DFT results

PrPtF7 in P21/c, #14 by r2SCAN → unit cell volume 553.0 Å³, number of formula units Z 4
Y7Al24VO48 in P1, #1 by r2SCAN → unit cell volume (Z = 1) 848.0 Å³
Ca2Ag5 in Ibam, #72 by revTPSS → volume of the conventional unit cell 591.4 Å³, number of formula units Z 4
Sc3IrGaAl2Ge2 in Amm2, #38 by r2SCAN → unit cell volume 312.7 Å³, number of atoms in the cell 18
cesium fluorosilicate (Cs2SiF6) in P-3m1, #164 by r²SCAN0 → volume of the unit cell 155.0 Å³, number of formula units Z 1, volume per atom 17.22 Å³
rhodium diantimonide (RhSb2) in P21/c, #14 by PET-OMat-S+D3(BJ) (machine-learned potential) → unit-cell volume (Z = 4) 260.6 Å³
Ba3Ga2Al3 in P63/mmc by r2SCAN → unit cell volume (Z = 2) 450.7 Å³, volume per atom 28.17 Å³
Ag2Cu2O3 in I41/amd, #141 by PBEsol (remark: doubtful) → cell volume (28 atoms) 365.0 Å³
LaYSn6 in Fm-3m, #225 by r2SCAN → unit cell volume 857.6 Å³, number of formula units Z 4
ordered NbGe0.25Sn0.75 in P-43m, #215 by PET-OMat-S (machine-learned potential) → cell volume V 238.9 Å³, number of atoms in the cell 8, volume per atom 29.87 Å³
HfSTe in P-3m1, #164 by LDA → unit cell volume 143.8 Å³, number of atoms in the cell 6
Zr4NiPd in P4/mmm, #123 by PBEsol → volume of the conventional unit cell 112.1 Å³, number of atoms in the cell 6